{"compound": "TeMoO6", "space_group": "P4mm", "method": "SevenNet-0 (machine-learned potential)", "unit cell volume [Å³]": 113.4, "number of atoms in the cell": 8}
{"compound": "CdI2-type SiS2", "space_group": "P-3m1", "method": "r²SCAN+rVV10", "unit cell volume (Z = 1) [Å³]": 54.96}
{"compound": "V6Ga2C", "space_group": "P4/mmm", "method": "PBEsol", "unit cell volume (Z = 1) [Å³]": 112.1}
{"compound": "V5Mo", "space_group": "Cmmm", "method": "PET-OMat-S (machine-learned potential)", "unit cell volume [Å³]": 165.7, "number of formula units Z": 2}
{"compound": "Sc4HfTiIn6", "space_group": "I4/mmm", "method": "r2SCAN", "unit cell volume [Å³]": 517.8, "number of formula units Z": 2, "volume per atom [Å³]": 21.58}
{"compound": "beta-zirconium nitride chloride", "method": "rev-vdW-DF2", "unit cell volume (hexagonal axes) [Å³]": 311.8, "number of atoms in the cell": 18, "volume per atom [Å³]": 17.32}
{"compound": "SiGe", "space_group": "P63/mmc", "method": "PBEsol", "unit cell volume [Å³]": 70.34, "number of formula units Z": 2, "volume per atom [Å³]": 17.59}
{"compound": "LaPd4Al3", "space_group": "C2/m", "method": "r2SCAN", "unit cell volume [Å³]": 283.4, "number of atoms in the cell": 16, "volume per atom [Å³]": 17.71}
{"compound": "ZrNbC2", "space_group": "R-3m", "method": "r²SCAN+SOC", "unit cell volume (hexagonal axes) [Å³]": 144.9, "number of formula units Z": 3, "volume per atom [Å³]": 12.08}
{"compound": "TbCoGe2", "space_group": "Cmcm", "method": "r2SCAN", "unit cell volume [Å³]": 280.2, "number of atoms in the cell": 16}
{"compound": "pyrophanite (manganese titanate)", "space_group": "R-3", "method": "r²SCAN+rVV10", "unit cell volume (hexagonal axes) [Å³]": 319.5, "number of formula units Z": 6}
{"compound": "YCuSe2", "space_group": "P3m1", "method": "HSE06", "unit cell volume [Å³]": 93.84, "number of formula units Z": 1}
{"compound": "Zr2TiSe2", "space_group": "I4/mmm", "method": "r²SCAN+rVV10", "unit cell volume [Å³]": 207.6, "number of formula units Z": 2, "volume per atom [Å³]": 20.76}
{"compound": "GaB2NP2", "space_group": "P3m1", "method": "r2SCAN", "unit cell volume (Z = 1) [Å³]": 70.65}
{"compound": "SrCaO2", "space_group": "R-3m", "method": "MACE-MPA-0 (machine-learned potential)", "unit cell volume (hexagonal axes) [Å³]": 189.7, "number of formula units Z": 3}
{"compound": "PuZn2", "space_group": "Fd-3m", "method": "r2SCAN", "unit cell volume (Z = 8) [Å³]": 452.1}
{"compound": "Hf3N2", "space_group": "R3m", "method": "PBEsol", "unit cell volume (hexagonal axes, Z = 3) [Å³]": 204.1}
{"compound": "Li4Ti5O12", "space_group": "C2/c", "method": "HSE06", "unit cell volume [Å³]": 866.9, "number of formula units Z": 4}
{"compound": "MnZnNi4O8", "space_group": "F-43m", "method": "PBE+U", "unit cell volume [Å³]": 585.2, "number of atoms in the cell": 56}
{"compound": "β-zirconium monosilicide", "method": "HISS", "unit cell volume [Å³]": 138.6, "number of formula units Z": 4, "volume per atom [Å³]": 17.33}
{"compound": "wurtzite indium arsenide", "space_group": "P63mc", "method": "MACE-MPA-0 (machine-learned potential)", "unit cell volume (Z = 2) [Å³]": 118.9}
{"compound": "Ti4O", "space_group": "R-3", "method": "r2SCAN", "unit cell volume (hexagonal axes, 45 atoms) [Å³]": 645.3}
{"compound": "Co2NiCu", "space_group": "I-4m2", "method": "EAM (force field)", "unit cell volume [Å³]": 89.83, "number of atoms in the cell": 8}
{"compound": "Ga2AlAs3", "space_group": "P3m1", "method": "LDA", "unit cell volume [Å³]": 134.1, "number of formula units Z": 1}
{"compound": "Ti4Nb2Ni9", "space_group": "Cm", "method": "PET-OMat-S (machine-learned potential)", "unit cell volume (Z = 2) [Å³]": 393.5, "volume per atom [Å³]": 13.12}
{"compound": "GdCo2Si2", "space_group": "I4/mmm", "method": "r2SCAN", "unit cell volume (Z = 2) [Å³]": 146.3, "volume per atom [Å³]": 14.63}
{"compound": "GaSnI3", "space_group": "R-3", "method": "r²SCAN+rVV10", "unit cell volume (hexagonal axes, Z = 6) [Å³]": 1201}
{"compound": "LiNbO3-type ZnSnO3", "space_group": "R3c", "method": "r2SCAN", "unit cell volume (hexagonal axes) [Å³]": 337.2, "number of atoms in the cell": 30}
{"compound": "La2Rh4InSn3", "space_group": "P-4m2", "method": "r2SCAN", "unit cell volume (10 atoms) [Å³]": 218.3}
{"compound": "Fe5Ga", "space_group": "Cmmm", "method": "r2SCAN", "unit cell volume [Å³]": 145.1, "number of atoms in the cell": 12, "volume per atom [Å³]": 12.09}
{"compound": "W3Ru5", "space_group": "P-6m2", "method": "PET-OMAD-S (machine-learned potential)", "unit cell volume (8 atoms) [Å³]": 114.0}
{"compound": "Fr5CuO2Se", "space_group": "P4/mmm", "method": "PBEsol", "unit cell volume (9 atoms) [Å³]": 333.2, "volume per atom [Å³]": 37.02}